DFT results

r2SCAN gives a dilute Mn impurity in orthorhombic CaMg₂Au (No. 63) (remark: it replaces Mg; with a chemical potential of -0.05 eV for the replaced atom) an impurity solution energy relative to its pure element of 0.60 eV.

HSE06 gives N on Si's site next to N on Si's site in diamond cubic Si (Fd-3m) an E_bind (Fermi energy at the valence band edge, > 0 is attractive) of 1.74 eV, an E_bind (Fermi energy at mid-gap, > 0 is attractive) of 2.67 eV, an E_bind (Fermi energy at the conduction band edge, > 0 is attractive) of 2.23 eV and an E_bind (neutral pair from neutral constituents, > 0 is attractive) of 2.67 eV.

r2SCAN+rVV10 predicts that monoclinic C₁₂H₁₂Cl₂CuN₈O₈ (No. 12) has a mean Bader basin volume V_Bader of Cu of 11.5 Å³, a mean Bader basin volume V_Bader of C of 9.5 Å³, a mean Bader basin volume V_Bader of O of 16.4 Å³, a mean Bader basin volume V_Bader of N of 13.0 Å³, a mean Bader basin volume V_Bader of H of 4.3 Å³ and a mean Bader basin volume V_Bader of Cl of 5.5 Å³.

PET-OMat-S (machine-learned potential) predicts that cubic RhCo₇ (No. 225) has a longitudinal sound speed in the polycrystalline material of 5.496 km s⁻¹, an aggregate shear-wave velocity VS of 3.082 km s⁻¹ and a Debye temperature from elastic wave velocities of 453.5 K.

r2SCAN with HSE06 band edges gives As on the Al site in CuPt-ordered Ga₀.₅Al₀.₅As (growth conditions giving the lowest defect formation energy) a ΔEf(q = +2) with the Fermi energy at the VBM of 0.22 eV, a ΔEf(q = +1) with the Fermi energy at the VBM of 0.76 eV, a ΔEf(q = 0) with the Fermi energy at the VBM of 1.73 eV, a ΔEf(q = -1) with the Fermi energy at the VBM of 3.63 eV and a ΔEf(q = -2) with the Fermi energy at the VBM of 5.69 eV.

r2SCAN+rVV10 predicts that the KCl (110)–Cr (110) interface has an interfacial distance of 2.09 angstrom.

rMS-RPBEl predicts that orthorhombic Sc₄P₃S (No. 65) (remark: doubtful: it includes the strain energy of another functional's geometry) has an E_f of -1.66 eV/atom.

PBEsol gives tetragonal VRuIr₆ (No. 123) a N(E) within ~0.2 eV of EF of 0.862 states/eV per atom, a VRH shear modulus G of 237.7 GPa, a Young's modulus (Voigt–Reuss–Hill average) of 586.0 GPa, a C11 of 712.1 GPa, a C12 of 140.1 GPa and a C13 of 244.8 GPa.

r2SCAN gives orthorhombic WMo₂Fe (No. 35) a PDOS(EF) of tungsten 5d orbitals per eV per atom of W of 0.44, a PDOS(EF) of molybdenum 4d orbitals per eV per atom of Mo of 0.47 and a PDOS(EF) of iron 3d orbitals per eV per atom of Fe of 0.44.

HSE06+D3 gives rhombohedral TmBiTe₃ (No. 160) (remark: 4f moments left out) a net magnetic moment μ of 0.00 μB/atom.

r2SCAN predicts that monoclinic Cs₃NaZn₂Sn₂ (No. 6) has an energy above the ground-state hull of 46 meV per atom, a cohesion energy of 1.78 eV/atom, a density of 4.05 g/cm^3 and an E_form (SOC) of -0.211 eV/atom.

r2SCAN predicts that glassy Ge₀.₃₆Si₀.₀₅Se₀.₅₉ (remark: a learned potential made the glass) has a static dielectric constant ε0 of 14.373.